Computed values

Crystal; Symmetry; Method; Volume [Å³ per atom]
Ga12Al6Ge (gallium aluminum germanide); R-3; r2SCAN; 18.8